DFT results

Crystal & Symmetry & Functional & Cell volume [Å³] & Number of atoms in the cell & Volume per atom [Å³] \\
\hline
CSi4 & C2/m & PET-OMat-S (machine-learned potential) & 288.7 & 20 & 14.43 \\